At the DFT-PBEsol level, MnVAs2 [P-3m1] shows a volume of the conventional unit cell of 59.84 Å³ and a number of atoms in the cell of 4. At the DFT-r2SCAN level, potassium copper niobium sulfide (K2CuNbS4) [Fddd, #70] shows a volume of the conventional unit cell of 1700 Å³ and a number of atoms in the cell of 64.